First-principles data

Q: What does PBEsol+DMFT give for SrMgNi2Si2 (strontium magnesium nickel silicide) (P-3m1)?
A: The Sommerfeld constant is 6.684 mJ/(mol K²).

Task: estimate the PBEsol+DMFT result for intermetallic La2Ni2Au (Cmmm).
Answer: Sommerfeld constant 12.355 mJ/(mol K²)

Q: What does PBEsol+DMFT give for intermetallic Ni3InSn2 (P6/mmm)?
A: The Sommerfeld constant is 5.256 mJ/(mol K²).

Q: What does PBEsol+DMFT give for Mn5CoSi6 (manganese cobalt silicide) (Immm) (remark: not the ground state)?
A: The Sommerfeld constant is 129.0 mJ/(mol K²).

Task: estimate the PBEsol+DMFT result for intermetallic W3RhAl4 (Cmmm).
Answer: Sommerfeld constant 9.880 mJ/(mol K²)

Q: What does PBEsol+DMFT give for intermetallic VIr5 (Amm2)?
A: The Sommerfeld constant is 12.564 mJ/(mol K²).

Q: What does PBEsol+DMFT give for intermetallic TiVWFe9 (R3m)?
A: The Sommerfeld constant is 100.33 mJ/(mol K²).

Q: What does PBEsol+DMFT give for CoNiB2 (cobalt nickel boride) (Amm2)?
A: The Sommerfeld constant is 6.176 mJ/(mol K²).

Task: estimate the PBEsol+DMFT result for Mo2VSe2Te4 (P3m1).
Answer: Sommerfeld constant 22.068 mJ/(mol K²)

Q: What does PBEsol+DMFT give for the (100) surface of CaCo2Si2 (I4/mmm) (5.8 Å film)?
A: The Sommerfeld constant is 16.865 mJ/(mol K²).

Q: What does PBEsol+DMFT give for intermetallic Ca2ZnRu2 (C2/m)?
A: The Sommerfeld constant is 5.740 mJ/(mol K²).

Task: estimate the PBEsol+DMFT result for Y2Ni8SiGe (Immm).
Answer: Sommerfeld constant 22.97 mJ/(mol K²)

Q: What does PBEsol+DMFT give for LaFeSnN (lanthanum iron tin nitride) (P4/nmm)?
A: The Sommerfeld constant is 71.28 mJ/(mol K²).

Task: estimate the PBEsol+DMFT result for NiAs-type TiAs (at a pressure of 8 GPa).
Answer: Sommerfeld constant 4.608 mJ/(mol K²)

Q: What does PBEsol+DMFT give for intermetallic Co4AgRu5 (P4/mmm) (-2% axial strain in the [100] direction)?
A: The Sommerfeld constant is 54.05 mJ/(mol K²).

Q: What does PBEsol+DMFT give for a (110)-oriented surface of intermetallic Zr5MoRh4 (P4/mmm) (4.7-Å-thick slab)?
A: The Sommerfeld constant is 19.93 mJ/(mol K²).

Task: estimate the PBEsol+DMFT result for a (110)-oriented surface of intermetallic Ti2NbZn3 (P4/mmm) (7.9-Å-thick slab) (remark: doubtful: the k-mesh, or the interpolation on it, may be too coarse).
Answer: Sommerfeld constant 20.424 mJ/(mol K²)

Task: estimate the PBEsol+DMFT result for Co3Si (cobalt silicide) (P63/mmc) (+3% axial strain in the [0001] direction).
Answer: Sommerfeld constant 20.604 mJ/(mol K²)

Task: estimate the PBEsol+DMFT result for MoAs (P-6m2).
Answer: Sommerfeld constant 2.382 mJ/(mol K²)

Q: What does PBEsol+DMFT give for ZrVNi2Ge4 (P4mm)?
A: The Sommerfeld constant is 26.296 mJ/(mol K²).

Q: What does PBEsol+DMFT give for intermetallic Al3NbW2Ag2 (Pmm2) (at a pressure of 3 GPa)?
A: The Sommerfeld constant is 7.920 mJ/(mol K²).

Q: What does PBEsol+DMFT give for the (0001) surface of Ni3In (P63/mmc) (4.2 Å film)?
A: The Sommerfeld constant is 61.92 mJ/(mol K²).

Q: What does PBEsol+DMFT give for TaMo2CN2 (Cm)?
A: The Sommerfeld constant is 5.088 mJ/(mol K²).

Q: What does PBEsol+DMFT give for intermetallic Ta4WTi (P4/mmm)?
A: The Sommerfeld constant is 23.190 mJ/(mol K²).

Task: estimate the PBEsol+DMFT result for NiSi2 (nickel silicide) (Fm-3m) (+2% axial strain in the [110] direction).
Answer: Sommerfeld constant 2.127 mJ/(mol K²)

Q: What does PBEsol+DMFT give for LaFeSi2 (lanthanum iron silicide) (Cmcm)?
A: The Sommerfeld constant is 6.660 mJ/(mol K²).

Task: estimate the PBEsol+DMFT result for Sr3Ru2O7 (I4/mmm) (+1% biaxial strain in the (110) plane).
Answer: Sommerfeld constant 56.24 mJ/(mol K²)
In the lab, unstrained Sr3Ru2O7 (Ccce) shows a Sommerfeld coefficient of 220 mJ/(mol K²) (specific heat).

Task: estimate the PBEsol+DMFT result for FeN4 (iron nitride) (P-1).
Answer: Sommerfeld constant 5.530 mJ/(mol K²)

Task: estimate the PBEsol+DMFT result for a (11-20)-oriented surface of Zr2VC (zirconium vanadium carbide) (P63/mmc) (4.8-Å-thick slab).
Answer: Sommerfeld constant 10.540 mJ/(mol K²)

Q: What does PBEsol+DMFT give for Ru2PtAg (Pmmm)?
A: The Sommerfeld constant is 13.872 mJ/(mol K²).

Q: What does PBEsol+DMFT give for MoCo2CuAl4 (R-3m)?
A: The Sommerfeld constant is 14.448 mJ/(mol K²).

Task: estimate the PBEsol+DMFT result for LaCo2Ge2 (lanthanum cobalt germanide) (I4/mmm).
Answer: Sommerfeld constant 12.550 mJ/(mol K²)